| compound | space group | method | conduction-band effective mass [m₀] |
|---|---|---|---|
| Li3Sc3HfSe8 | R-3m | r2SCAN | 0.72 |